trigonal Al3NiRh [P3m1] by DFT (PBEsol) => compression modulus 149 GPa
tetragonal MgTaPt2 [P4/mmm] by DFT (r2SCAN) => compression modulus 179 GPa
α-Zr(SO4)2 by DFT (r2SCAN) => compression modulus 83 GPa
monoclinic V3NiP4 [Pm] by DFT (r2SCAN) => compression modulus 128 GPa
orthorhombic Hf3Fe2Si3 [Cmcm] by DFT (r2SCAN) => compression modulus 159 GPa
monoclinic SiC6P2H18Cl4 [P21/c] by r2SCAN+rVV10 => compression modulus 12 GPa
TiCuAl2 [P4/mmm] by hybrid DFT (HSE06) => compression modulus 122 GPa
tetragonal MnZnAl2 [I-4m2] by DFT (r2SCAN) => compression modulus 97 GPa